{"formula": "LiYZnP2", "sg": "P3m1", "xc": "DFT-r2SCAN", "distance to the next valence band [eV]": 0.00}
{"formula": "Nb2Co2GaBi", "sg": "I-42d", "xc": "DFT-r2SCAN", "distance to the next valence band [eV]": 0.00}
{"formula": "AuCuCs2H6", "sg": "#139", "xc": "DFT-r2SCAN", "distance to the next valence band [eV]": 0.55}
{"formula": "La3LiB2O8", "sg": "#164", "xc": "DFT-r2SCAN", "distance to the next valence band [eV]": 0.00}
{"formula": "Pm(BH4)3", "sg": "Fm-3c", "xc": "DFT-r2SCAN", "distance to the next valence band [eV]": 0.00}
{"formula": "CsLi2BS3", "sg": "Pnma", "xc": "DFT-r2SCAN", "distance to the next valence band [eV]": 0.00}
{"formula": "strontium hafnium sulfide", "sg": "#11", "xc": "DFT-r2SCAN", "distance to the next valence band [eV]": 0.22}
{"formula": "C11H7NO2", "sg": "P-1", "xc": "r²SCAN+rVV10", "distance to the next valence band [eV]": 0.14}
{"formula": "Hf2Li5F13", "sg": "#12", "xc": "DFT-r2SCAN", "distance to the next valence band [eV]": 0.00}
{"formula": "Ag2SrSiS4", "sg": "#23", "xc": "DFT-r2SCAN", "distance to the next valence band [eV]": 1.66}
{"formula": "Rb8IBr4Cl3", "sg": "#166", "xc": "r²SCAN+rVV10", "distance to the next valence band [eV]": 0.04}
{"formula": "BaCaLaBiO6", "sg": "P-1", "xc": "DFT-r2SCAN", "distance to the next valence band [eV]": 0.01}
{"formula": "Bi2Sr4O", "sg": "#139", "xc": "r²SCAN+rVV10", "distance to the next valence band [eV]": 0.00}
{"formula": "C14H9BrO3S", "sg": "#4", "xc": "r²SCAN+rVV10", "distance to the next valence band [eV]": 0.00}
{"formula": "CeNaKCl6", "sg": "#163", "xc": "r²SCAN+rVV10", "distance to the next valence band [eV]": 0.00}
{"formula": "KBrCl3", "sg": "#1", "xc": "r²SCAN+rVV10", "distance to the next valence band [eV]": 0.03}
{"formula": "TlAcB2O6", "sg": "#15", "xc": "DFT-r2SCAN", "distance to the next valence band [eV]": 0.00}
{"formula": "C13H24OS2", "sg": "P21", "xc": "r²SCAN+rVV10", "distance to the next valence band [eV]": 0.00}
{"formula": "AgK4CsP2", "sg": "#194", "xc": "r²SCAN+rVV10", "distance to the next valence band [eV]": 0.00}
{"formula": "CsRbCdPb", "sg": "P21/m", "xc": "DFT-r2SCAN", "distance to the next valence band [eV]": 0.18}
{"formula": "Sr17Ge6N14", "sg": "P-1", "xc": "DFT-r2SCAN", "distance to the next valence band [eV]": 0.13}
{"formula": "Ga2Ba3N4", "sg": "#15", "xc": "DFT-r2SCAN", "distance to the next valence band [eV]": 0.00}
{"formula": "Ir2VYSb2", "sg": "#31", "xc": "DFT-r2SCAN", "distance to the next valence band [eV]": 0.00}
{"formula": "AlAgRb2As2", "sg": "#72", "xc": "r²SCAN+rVV10", "distance to the next valence band [eV]": 0.25}